Simulation summary

| formula | space group | theory | colour CIELAB (L*) | colour CIELAB (a*) | colour CIELAB (b*) | colour CIELAB (C*) |
|---|---|---|---|---|---|---|
| tetragonal Y2MgSn9 | P4/mmm | r2SCAN | 91 | 1 | 3 | 3 |
| Zr5Sb3As | P63/mcm | r2SCAN | 75 | 5 | 7 | 9 |
| rhombohedral TaSe | R-3m | r²SCAN+rVV10 | 73 | -3 | -1 | 3 |
| hexagonal Sr2PdAl3 | P6_3/mmc | r2SCAN | 76 | 2 | -5 | 5 |
| Mn3Ni4Ga | I4/mmm | r2SCAN | 74 | -1 | 5 | 6 |
| orthorhombic Hf3TaGa2 | Fmm2 | r2SCAN | 74 | 4 | -1 | 4 |
| hexagonal AgTa3S6 | P6_3/mcm | r2SCAN | 59 | -1 | -6 | 6 |
| orthorhombic RhIrO4 | Cmmm | r2SCAN | 54 | 7 | -10 | 13 |
| tetragonal GdCoSi3 | I4mm | r2SCAN | 79 | -1 | 1 | 1 |
| orthorhombic Sc6PdC4 | Cmcm | r2SCAN | 74 | -1 | 7 | 7 |
| tetragonal Ba2Ni4Ga3Ge | P-4m2 | r2SCAN | 78 | 0.00 | 10 | 10 |
| monoclinic Cs2Sn2Sb2Te | C2/m | r²SCAN+rVV10 | 61 | 1 | -3 | 3 |
| YRu2Si2 | I4/mmm | r2SCAN | 74 | -3 | 9 | 9 |
| cubic ZrNi4Zn | F-43m | r2SCAN | 79 | 8 | 5 | 9 |
| VRh3 | P63/mmc | r2SCAN | 89 | 0.00 | 0.00 | 0.00 |
| Ba3Ag | Immm | r2SCAN | 72 | 3 | 2 | 4 |
| Y6AuS5 | C2/m | r2SCAN | 80 | 0.00 | 15 | 15 |
| tetragonal Zn5Ga3 | I-4m2 | r2SCAN | 93 | 2 | -3 | 4 |
| tetragonal ZrCuP | P4/nmm | r2SCAN | 75 | 1 | 3 | 3 |
| monoclinic LaAuSn2 | P2_1/m | r2SCAN | 79 | 1 | -1 | 1 |
| tetragonal YAg4Al2 | I4/mmm | r2SCAN | 79 | -2 | -4 | 5 |
| hexagonal DyPtSn | P-62m | r2SCAN | 76 | 0.00 | 7 | 7 |
| monoclinic Ca3AuGe3 | C2/m | r2SCAN | 72 | -1 | -3 | 4 |
| Ta2Nb5Ir | I4/mmm | r2SCAN | 83 | 1 | 3 | 4 |